DFT results

Task: estimate the DFT (LDA) result for RuFeIr4 intermetallic (No. 47).
Answer: unit-cell volume 78.50 Å³ and number of formula units Z 1

Task: estimate the mBEEF result for La2Pd4GaAl3 intermetallic (No. 115).
Answer: unit-cell volume 194.0 Å³ and number of formula units Z 1

Task: estimate the SevenNet-0 (machine-learned potential) result for the lithium thallium rhodium oxide Li2TlRhO4 (No. 10).
Answer: unit-cell volume (8 atoms) 88.00 Å³

Task: estimate the DFT-r2SCAN result for the hafnium nitride HfN (No. 187).
Answer: unit-cell volume (Z = 1) 23.64 Å³

Q: What does HSE06+D3(BJ) give for Te4Sb3AsI4 (No. 8)?
A: The unit-cell volume is 798.0 Å³ and the number of formula units Z is 2.

Q: What does r2SCAN+D3(BJ) give for MgPd2Ag (Fm-3m)?
A: The unit-cell volume is 248.0 Å³, the number of atoms in the cell is 16 and the volume per atom is 15.50 Å³.

Q: What does PET-OMat-S (machine-learned potential) give for the tin germanide SnGe7 (No. 25)?
A: The unit-cell volume is 408.2 Å³, the number of formula units Z is 2 and the volume per atom is 25.51 Å³.

Task: estimate the DFT-r2SCAN result for Ga3HfSe3S2 (No. 156).
Answer: unit-cell volume (Z = 2) 448.7 Å³

Q: What does DFT-PBE give for the potassium niobium sulfide KNbS2 (No. 194)?
A: The unit-cell volume is 163.0 Å³, the number of atoms in the cell is 8 and the volume per atom is 20.38 Å³.

Q: What does PET-OMat-S (machine-learned potential) give for the zirconium vanadium tungsten carbide ZrVWC2 (No. 160)?
A: The unit-cell volume (hexagonal axes) is 184.4 Å³ and the number of atoms in the cell is 15.

Task: estimate the DFT-PBE result for the tantalum niobium boride TaNb3B4 (No. 25).
Answer: unit-cell volume 91.52 Å³ and number of atoms in the cell 8

Q: What does DFT-PBEsol give for the lanthanum indium selenide LaInSe2 (No. 38)?
A: The unit-cell volume is 203.8 Å³ and the number of formula units Z is 2.

Q: What does DFT-PBEsol give for the indium gallium scandium nitride In3Ga2ScN6 (No. 25)?
A: The unit-cell volume is 165.1 Å³, the number of atoms in the cell is 12 and the volume per atom is 13.76 Å³.

Q: What does PET-OMat-S (machine-learned potential) give for TiNb3Rh6Al2 intermetallic (No. 164)?
A: The unit-cell volume is 185.0 Å³ and the number of atoms in the cell is 12.

Task: estimate the r2SCAN+D3(BJ)-ATM result for InGa3Sb3As (No. 38).
Answer: unit-cell volume 456.9 Å³ and number of atoms in the cell 16

Q: What does PET-MAD-S 1.6 (machine-learned potential) give for the yttrium scandium gallium nitride YScGa2N4 (No. 166)?
A: The unit-cell volume (hexagonal axes) is 533.0 Å³ and the number of atoms in the cell is 48.

Task: estimate the DFT-r2SCAN result for the potassium lithium tungsten oxide KLiWO4 (No. 9).
Answer: unit-cell volume (Z = 4) 469.0 Å³

Q: What does r2SCAN+D3(BJ) give for the gold aluminum telluride AuAlTe2 (No. 122)?
A: The unit-cell volume is 471.4 Å³ and the number of formula units Z is 4.

Q: What does PBE+D3 give for Al4TeSe2S (No. 156)?
A: The unit-cell volume is 206.7 Å³, the number of formula units Z is 1 and the volume per atom is 25.84 Å³.

Task: estimate the DFT-PBE result for CsKH6PbO6 (R3).
Answer: unit-cell volume (hexagonal axes) 572.9 Å³, number of atoms in the cell 45 and volume per atom 12.73 Å³

Task: estimate the OFR2 result for the hafnium cobalt boride HfCo3B2 (No. 191).
Answer: unit-cell volume (Z = 1) 59.68 Å³ and volume per atom 9.947 Å³

Q: What does LAK give for the potassium lithium phosphide K2LiP (No. 194)?
A: The unit-cell volume (8 atoms) is 216.2 Å³ and the volume per atom is 27.03 Å³.

Task: estimate the DFT-r2SCAN result for Ga3Al2AsBi4 (No. 44).
Answer: unit-cell volume 601.8 Å³, number of atoms in the cell 20 and volume per atom 30.09 Å³

Q: What does DFT-r2SCAN give for the magnesium zinc cadmium oxide Mg2ZnCdO4 (No. 82)?
A: The unit-cell volume is 204.7 Å³ and the number of formula units Z is 2.

Q: What does r2SCAN+rVV10 give for MnAg intermetallic (No. 221) (remark: not the ground state)?
A: The unit-cell volume is 32.79 Å³ and the number of atoms in the cell is 2.

Q: What does EAM (force field) give for Ag3Al5 intermetallic (No. 47)?
A: The unit-cell volume is 133.7 Å³, the number of formula units Z is 1 and the volume per atom is 16.71 Å³.

Q: What does DFT-r2SCAN give for Ca3Pd2Ag2 (Cmmm)?
A: The unit-cell volume is 324.9 Å³ and the number of atoms in the cell is 14.

Q: What does DFT-PBE give for Cd6S4SeTe (No. 156)?
A: The unit-cell volume (12 atoms) is 339.3 Å³.

Task: estimate the DFT-r2SCAN result for Mn4NiBi3 intermetallic (No. 10).
Answer: unit-cell volume 365.0 Å³, number of atoms in the cell 16 and volume per atom 22.81 Å³

Q: What does DFT-HSE06 give for Y2NS (R3m)?
A: The unit-cell volume (hexagonal axes) is 212.9 Å³ and the number of formula units Z is 3.

Task: estimate the DFT-PBEsol result for the platinum nickel germanide PtNi2Ge4 (No. 166).
Answer: unit-cell volume (hexagonal axes, 21 atoms) 317.3 Å³

Task: estimate the r2SCAN+rVV10 result for Na6Tl(N3)7 (No. 148).
Answer: unit-cell volume (hexagonal axes, Z = 3) 1234 Å³